Simulation summary

We ran r2SCAN on Hf on Sn's site in amorphous ZnSnO3 (mean over sites) (remark: the same calculation in HSE06 failed its lab check; a learned potential made the glass) and found that its (+/0) donor level above the valence band is 0.01 eV.
We ran r2SCAN+U on monoclinic divanadium trioxide and found that its magnetic moment is 0.00 μB/atom.